{"compound": "Cd(IO₃)₂", "space_group": "C2/c, monoclinic", "method": "DFT-r2SCAN", "net magnetic moment per f.u. [μ_B]": 0.00}
{"compound": "Sr₂FeTaO₆", "space_group": "P4/mmm, tetragonal", "method": "DFT-PBEsol", "remark": "other calculations of this phase find no net moment", "net magnetic moment per f.u. [μ_B]": 3.59}